First-principles data

When Cu2HgSiS2TeSe [P1] is calculated with PBEsol+D3(BJ) (remark: doubtful: it includes the strain energy of another functional's geometry), the formation energy referenced to the C2 phases of Cu2HgSiS2Se2 and Cu2HgSiS2Te2 is 6.059 meV per atom.